formula  symmetry  functional  result
BaMnPuO₆  P-31c  r2SCAN+U  cell volume (Z = 2) 280.8 Å³
Ni3Ga2Se2  R-3m  r²SCAN  unit cell volume (hexagonal axes) 319.7 Å³; number of formula units Z 3
SrCu2P4  Fddd  r²SCAN  conventional cell volume 1013 Å³; number of formula units Z 8; volume per atom 18.09 Å³
Ge₃Sb₄  P6₃/m  PET-OMat-S (machine-learned potential)  volume of the conventional unit cell (Z = 2) 476.7 Å³; volume per atom 34.05 Å³
Cd4Te3Se  P-43m  BLYP  volume of the unit cell 287.2 Å³; number of formula units Z 1
NbNi6Ge  P-6m2  r²SCAN  unit-cell volume (8 atoms) 92.32 Å³; volume per atom 11.54 Å³
Sn₂TaNb₃Ge₄Sb₂  I4mm  PBEsol  unit cell volume (24 atoms) 448.4 Å³
Ti₄W₅  P-3m1  EAM (force field)  unit cell volume (9 atoms) 149.2 Å³; volume per atom 16.58 Å³